Calculated properties

DFT (r2SCAN) run on AgScTiS₄ (space group Imma) finished: cell volume V = 577.9 Å³, number of atoms in the cell = 28
DFT (PBE) run on Dy₂Co₁₇B₃ (space group R3̄m) finished: cell volume V (hexagonal axes, Z = 3) = 782.8 Å³
DFT (PBEsol) run on Zr₂Ga (space group I4/mmm) finished: cell volume V (Z = 2) = 115.9 Å³
DFT (r2SCAN) run on alpha-Hg₂MoO₄ finished: cell volume V (28 atoms) = 460.3 Å³
DFT (LDA) run on MoPt₂Cd (space group P4/mmm) finished: cell volume V (4 atoms) = 61.75 Å³
PET-OMAD-S (machine-learned potential) run on CuAg₃C₄N₄S₄ (space group P1) finished: cell volume V = 272.1 Å³, number of atoms in the cell = 16, volume per atom = 17.01 Å³
DFT (r2SCAN) run on SrAcInO₄ (space group C2/m) finished: cell volume V (Z = 4) = 446.9 Å³
PET-OMAD-S (machine-learned potential) run on BAlN₂ (space group R3m) finished: cell volume V (hexagonal axes, 24 atoms) = 195.7 Å³